Q: What does HSE06 give for SrAgCuGe$_2$ (space group I$\bar{4}$m2)?
A: The unit cell volume is 203.0 Å³, the number of atoms in the cell is 10 and the volume per atom is 20.30 Å³.

Task: estimate the MEAM (force field) result for MgAl$_4$ (space group R$\bar{3}$m).
Answer: unit cell volume (hexagonal axes, Z = 3) 266.7 Å³ and volume per atom 17.78 Å³